{"formula": "Cu6PtO8", "sg": "P-1", "xc": "r2SCAN meta-GGA", "volume of the unit cell [Å³]": 161.5, "number of formula units Z": 1}
{"formula": "Au₃SnTa₁₂", "sg": "Fm3̄", "xc": "HSE06 hybrid DFT", "volume of the unit cell (64 atoms) [Å³]": 1149}